When amorphous 58.8ZrO2·28.2HfO2·13La2O3 is calculated with r2SCAN+rVV10 (remark: a learned potential made the glass; this method failed its lab check; its conductivities tend to be low), the Allen–Feldman thermal conductivity κ_AF at T = 100 K is 0.428 W/mK, the Allen–Feldman thermal conductivity κ_AF at T = 150 K is 0.597 W/mK, the Allen–Feldman thermal conductivity κ_AF at T = 200 K is 0.717 W/mK, the Allen–Feldman thermal conductivity κ_AF at T = 250 K is 0.800 W/mK, the Allen–Feldman thermal conductivity κ_AF at T = 400 K is 0.928 W/mK and the Allen–Feldman thermal conductivity κ_AF at T = 500 K is 0.966 W/mK.

When amorphous Ge14Te39Se47 is calculated with r2SCAN+rVV10 (remark: a learned potential made the glass; this method failed its lab check; its conductivities tend to be low), the Allen–Feldman thermal conductivity κ_AF at T = 600 K is 0.131 W/mK.

We ran r2SCAN+rVV10 on amorphous 66.1Ta2O5·12.5Bi2O3·21.4TiO2 (remark: a learned potential made the glass; this method failed its lab check; its conductivities tend to be low) and found that its Allen–Feldman thermal conductivity κ_AF at T = 600 K is 0.817 W/mK.

We ran r2SCAN+rVV10 on amorphous Ge22Sb36S42 (remark: a learned potential made the glass; this method failed its lab check; its conductivities tend to be low) and found that its Allen–Feldman thermal conductivity κ_AF at T = 600 K is 0.177 W/mK.

When amorphous 72.6TiO2·27.4Nb2O5 is calculated with r2SCAN+rVV10 (remark: a learned potential made the glass; this method failed its lab check; its conductivities tend to be low), the Allen–Feldman thermal conductivity κ_AF at T = 100 K is 0.465 W/mK, the Allen–Feldman thermal conductivity κ_AF at T = 150 K is 0.656 W/mK, the Allen–Feldman thermal conductivity κ_AF at T = 200 K is 0.792 W/mK, the Allen–Feldman thermal conductivity κ_AF at T = 250 K is 0.890 W/mK, the Allen–Feldman thermal conductivity κ_AF at T = 400 K is 1.05 W/mK and the Allen–Feldman thermal conductivity κ_AF at T = 500 K is 1.10 W/mK.

When amorphous 30.1La2O3·49.6HfO2·20.3Al2O3 is calculated with r2SCAN+rVV10 (remark: a learned potential made the glass; this method failed its lab check; its conductivities tend to be low), the Allen–Feldman thermal conductivity κ_AF at T = 600 K is 0.879 W/mK.

When amorphous 76SiO2·24SrO is calculated with r2SCAN+rVV10 (remark: a learned potential made the glass; this method failed its lab check; its conductivities tend to be low), the Allen–Feldman thermal conductivity κ_AF at T = 100 K is 0.388 W/mK, the Allen–Feldman thermal conductivity κ_AF at T = 150 K is 0.521 W/mK, the Allen–Feldman thermal conductivity κ_AF at T = 200 K is 0.613 W/mK, the Allen–Feldman thermal conductivity κ_AF at T = 250 K is 0.679 W/mK, the Allen–Feldman thermal conductivity κ_AF at T = 400 K is 0.801 W/mK and the Allen–Feldman thermal conductivity κ_AF at T = 500 K is 0.846 W/mK.

When amorphous Sb25Ge13Se37Te25 is calculated with r2SCAN+rVV10 (remark: a learned potential made the glass; this method failed its lab check; its conductivities tend to be low), the Allen–Feldman thermal conductivity κ_AF at T = 600 K is 0.145 W/mK.